When the point defect La_{Al} in a-Al₂SiO₅ (averaged over sites) is calculated with HSE06 hybrid DFT (remark: this method failed its lab check; a learned potential made the glass; HSE06 spreads holes too much in silica), the trap level E_t − E_v (0/1+) is 0.50 eV and the trap depth E_c − E_t (0/1+) is 5.24 eV. When a neutral Pd interstitial in Ba5Pd2Bi (Fmmm) (32-atom cell) is calculated with HSE06 hybrid DFT, the N(E) within ~0.4 eV of E_F is 0.656 states/eV per atom. When MoPd₆Cu (P4/mmm, #123) is calculated with r2SCAN meta-GGA, the mean Bader charge on molybdenum atoms is 1.11 e, the mean Bader charge on palladium atoms is -0.22 e and the mean Bader charge on copper atoms is 0.24 e. When YBiCu2O2Se2 (P4mm) is calculated with r2SCAN meta-GGA, the theoretical E_g is 0.8 eV. When the point defect C_{O} in wolframite-type magnesium tungstate (4g (0.28, 0.39, 0.06), in the defect's most favourable growth limit) is calculated with r2SCAN with HSE06 band edges (remark: further charges may be stable), the energy of formation for net charge +4 with the electron chemical potential at the VBM is -5.61 eV, the energy of formation for net charge +3 with the electron chemical potential at the VBM is -3.18 eV, the energy of formation for net charge +1 with the electron chemical potential at the VBM is 2.09 eV, the energy of formation for net charge 0 with the electron chemical potential at the VBM is 5.07 eV and the energy of formation for net charge -1 with the electron chemical potential at the VBM is 8.17 eV. When Y₂MoO₇ (P2₁2₁2, #18) is calculated with r2SCAN+rVV10, the max. atomic moment is 0.58 μ_B, the magnetization is 0.00 T and the energy advantage of parallel spin alignment over the best alternative arrangement is -12 meV per magnetic atom. When HfZrFe₂ (Fm3̄m, #225) is calculated with r2SCAN meta-GGA, the magnitude of m_s(Fe) with SOC is 1.23 μ_B. When C12H23PSe (P-1) is calculated with r2SCAN+rVV10, the nearest-neighbour bond length d(C–H) is 1.09 angstrom, the nearest-neighbour bond length d(C–P) is 1.83 angstrom and the nearest-neighbour bond length d(P–Se) is 2.13 angstrom.